Calculated properties

PBEsol gives Sn4SSeTe2 (Pmm2) a lowest zone-center optical phonon frequency (negative if imaginary) of -89.72 cm^-1.
PET-OMat-S (machine-learned potential) predicts that HfZr3CN3 (P4mm) has a lowest zone-center optical phonon frequency (negative if imaginary) of 119.4 cm^-1.
PET-OMat-S (machine-learned potential) gives CaZrBi2 (#166) (-1.2% uniaxial strain along [1-100]) a lowest zone-center optical phonon frequency (negative if imaginary) of 82.93 cm^-1.
PBEsol gives Pt2AgAu5 (#139) (-1% uniaxial strain along [110]) a lowest zone-center optical phonon frequency (negative if imaginary) of 60.17 cm^-1.
PBEsol gives Sc3In2YN6 (#38) a lowest zone-center optical phonon frequency (negative if imaginary) of 102.2 cm^-1, a directionally averaged lattice thermal conductivity κ_L at 300 K of 8.910 W/mK and an isotopically pure lattice thermal conductivity κ_pure at 300 K, averaged over x, y and z of 8.914 W/mK.
r2SCAN gives Sn4SSe2Te (#10) a lowest zone-center optical phonon frequency (negative if imaginary) of -90.60 cm^-1.
N12 gives Pt7Ag (#225) a lowest zone-center optical phonon frequency (negative if imaginary) of 88.00 cm^-1.
r2SCAN+D3(BJ) gives Cs2SeI4 (#139) (+2.4% biaxial strain in the (001) plane) a lowest zone-center optical phonon frequency (negative if imaginary) of 14.89 cm^-1, an average high-frequency dielectric constant of 3.589 and a long-wavelength index of refraction (isotropic average) of 1.895.
HSE06 predicts that CsRbTe (F-43m) has a lowest zone-center optical phonon frequency (negative if imaginary) of 60.55 cm^-1.
MACE-MPA-0 (machine-learned potential) gives Sc2HfInC (#123) (+1.5% uniaxial strain along [110]) a lowest zone-center optical phonon frequency (negative if imaginary) of 77.61 cm^-1.
MACE-MPA-0 (machine-learned potential) gives Hf2ZrVO8 (Pmm2) a lowest zone-center optical phonon frequency (negative if imaginary) of 33.76 cm^-1.
PBEsol predicts that MgZnSSe (#160) (+3% biaxial strain in the (10-10) plane) has a lowest zone-center optical phonon frequency (negative if imaginary) of 38.49 cm^-1.